DFT results

Within HSE06 + SOC, free holes in tetragonal AgZn<sub>2</sub>GaS<sub>4</sub> in I-42m is found to have a S (300 K, doping 1e+18 cm⁻³) of 608 μV/K, a S (300 K, doping 1e+19 cm⁻³) of 411 μV/K, a S (300 K, doping 1e+20 cm⁻³) of 229 μV/K and a S (300 K, doping 1e+21 cm⁻³) of 89 μV/K.
Electrons as charge carriers in tetragonal Ca<sub>2</sub>GeSiN<sub>4</sub> in I-4 was studied in r2SCAN + SOC, where its S (300 K, doping 1e+18 cm⁻³) equals -372 μV/K, its S (300 K, doping 1e+19 cm⁻³) equals -190 μV/K, its S (300 K, doping 1e+20 cm⁻³) equals -119 μV/K and its S (300 K, doping 1e+21 cm⁻³) equals -113 μV/K.
Within r2SCAN + SOC, electrons as charge carriers in tetragonal SrLa<sub>2</sub>Ta<sub>2</sub>N<sub>6</sub> in I4/mmm (remark: The undoped crystal's own electrons and holes change the coefficient by 10 μV/K or more up to 10¹⁹ per cm³ at 600 K and up to 10²⁰ at 900 K, and the second set's often at heavier doping and lower temperature too. Those values hang on the gap, and on giving electrons and holes the same relaxation time. r2SCAN usually makes a gap too narrow. HSE06 gives these bands a gap of 0.84 eV) is found to have a S (300 K, doping 1e+18 cm⁻³) of -477 μV/K, a S (300 K, doping 1e+19 cm⁻³) of -288 μV/K, a S (300 K, doping 1e+20 cm⁻³) of -143 μV/K and a S (300 K, doping 1e+21 cm⁻³) of -32 μV/K.
Free holes in orthorhombic ordered CaTe<sub>0.8</sub>S<sub>0.2</sub> in Immm was studied in r2SCAN + SOC, where its S (300 K, doping 1e+18 cm⁻³) equals 385 μV/K, its S (300 K, doping 1e+19 cm⁻³) equals 199 μV/K, its S (300 K, doping 1e+20 cm⁻³) equals 73 μV/K and its S (300 K, doping 1e+21 cm⁻³) equals 24 μV/K.
Electrons as charge carriers in monoclinic CaInNbO<sub>5</sub> in C2/c was studied in r2SCAN + SOC, where its S (300 K, doping 1e+18 cm⁻³) equals -432 μV/K, its S (300 K, doping 1e+19 cm⁻³) equals -239 μV/K, its S (300 K, doping 1e+20 cm⁻³) equals -83 μV/K and its S (300 K, doping 1e+21 cm⁻³) equals -47 μV/K.
Electrons as charge carriers in monoclinic BaY<sub>2</sub>F<sub>8</sub> in C2/m was studied in HSE06 + SOC, where its S (300 K, doping 1e+18 cm⁻³) equals -487 μV/K, its S (300 K, doping 1e+19 cm⁻³) equals -292 μV/K, its S (300 K, doping 1e+20 cm⁻³) equals -125 μV/K and its S (300 K, doping 1e+21 cm⁻³) equals -66 μV/K.
Within r2SCAN + SOC, electrons as charge carriers in tetragonal AgZn<sub>2</sub>InS<sub>4</sub> in I-42m is found to have a S (300 K, doping 1e+18 cm⁻³) of -272 μV/K, a S (300 K, doping 1e+19 cm⁻³) of -106 μV/K and a S (300 K, doping 1e+20 cm⁻³) of -29 μV/K.
Electrons as charge carriers in rhombohedral NiO<sub>2</sub> in R-3m was studied in HSE06 + SOC, where its S (300 K, doping 1e+18 cm⁻³) equals -642 μV/K, its S (300 K, doping 1e+19 cm⁻³) equals -444 μV/K, its S (300 K, doping 1e+20 cm⁻³) equals -250 μV/K and its S (300 K, doping 1e+21 cm⁻³) equals -90 μV/K.
Within r2SCAN + SOC, electrons as charge carriers in tetragonal Sr<sub>2</sub>Ca<sub>2</sub>Bi<sub>2</sub>Se in I4/mmm (remark: The undoped crystal's own electrons and holes change the coefficient by 10 μV/K or more up to 10¹⁸ per cm³ at 900 K, and the second set's often at heavier doping and lower temperature too. Those values hang on the gap, and on giving electrons and holes the same relaxation time. r2SCAN usually makes a gap too narrow. HSE06 gives these bands a gap of 0.48 eV) is found to have a S (300 K, doping 1e+18 cm⁻³) of -334 μV/K, a S (300 K, doping 1e+19 cm⁻³) of -169 μV/K, a S (300 K, doping 1e+20 cm⁻³) of -57 μV/K and a S (300 K, doping 1e+21 cm⁻³) of -41 μV/K.
Free holes in monoclinic Ti<sub>2</sub>TeSe<sub>6</sub> in C2/m was studied in r2SCAN + SOC (remark: The undoped crystal's own electrons and holes change the coefficient by 10 μV/K or more up to 10¹⁹ per cm³ at 300 K, up to 10²⁰ at 600 K and up to 10²⁰ at 900 K, and the second set's often at heavier doping and lower temperature too. Those values hang on the gap, and on giving electrons and holes the same relaxation time. r2SCAN usually makes a gap too narrow. HSE06 gives these bands a gap of 0.38 eV), where its S (300 K, doping 1e+18 cm⁻³) equals 22 μV/K, its S (300 K, doping 1e+19 cm⁻³) equals 104 μV/K, its S (300 K, doping 1e+20 cm⁻³) equals 84 μV/K and its S (300 K, doping 1e+21 cm⁻³) equals 33 μV/K.
Within HSE06 + SOC, holes in Na2AuAs in Cmcm is found to have a S (300 K, doping 1e+18 cm⁻³) of 554 μV/K, a S (300 K, doping 1e+19 cm⁻³) of 357 μV/K, a S (300 K, doping 1e+20 cm⁻³) of 171 μV/K and a S (300 K, doping 1e+21 cm⁻³) of 35 μV/K.
Within HSE06 + SOC, electrons in Lu3TaO7 in P-1 is found to have a S (300 K, doping 1e+18 cm⁻³) of -644 μV/K, a S (300 K, doping 1e+19 cm⁻³) of -446 μV/K, a S (300 K, doping 1e+20 cm⁻³) of -248 μV/K and a S (300 K, doping 1e+21 cm⁻³) of -71 μV/K.
Electrons as charge carriers in orthorhombic HgBeS<sub>2</sub> in Pna2<sub>1</sub> was studied in HSE06 + SOC, where its S (300 K, doping 1e+18 cm⁻³) equals -322 μV/K, its S (300 K, doping 1e+19 cm⁻³) equals -143 μV/K and its S (300 K, doping 1e+20 cm⁻³) equals -40 μV/K.
Within HSE06 + SOC, free holes in cubic LiMg<sub>2</sub>Tl in Fm-3m is found to have a S (300 K, doping 1e+18 cm⁻³) of -7 μV/K, a S (300 K, doping 1e+19 cm⁻³) of -7 μV/K, a S (300 K, doping 1e+20 cm⁻³) of -7 μV/K and a S (300 K, doping 1e+21 cm⁻³) of -2 μV/K.
Free holes in orthorhombic Li<sub>7</sub>Sn<sub>2</sub> in Cmmm was studied in r2SCAN + SOC (remark: The undoped crystal's own electrons and holes change the coefficient by 10 μV/K or more up to 10²⁰ per cm³ at 300 K, up to 10²¹ at 600 K and up to 10²¹ at 900 K, and the second set's often at heavier doping and lower temperature too. Those values, of which some even have their sign reversed, hang on the overlap, and on giving electrons and holes the same relaxation time. r2SCAN can close a real gap. HSE06 gives these bands no gap), where its S (300 K, doping 1e+18 cm⁻³) equals -7 μV/K, its S (300 K, doping 1e+19 cm⁻³) equals -7 μV/K, its S (300 K, doping 1e+20 cm⁻³) equals -6 μV/K and its S (300 K, doping 1e+21 cm⁻³) equals -1 μV/K.
Within HSE06 + SOC, electrons as charge carriers in monoclinic LiGaBr<sub>4</sub> in P2<sub>1</sub>/c is found to have a S (300 K, doping 1e+18 cm⁻³) of -411 μV/K, a S (300 K, doping 1e+19 cm⁻³) of -220 μV/K, a S (300 K, doping 1e+20 cm⁻³) of -73 μV/K and a S (300 K, doping 1e+21 cm⁻³) of -35 μV/K.